Compound  Method  Percentage of magnetic-ion-derived states at the poorer edge of the DMFT gap E_g, reported as 0 if E_g is zero or set by a wide band [%]
orthorhombic VCrO4  PBEsol+DMFT at 600 K  26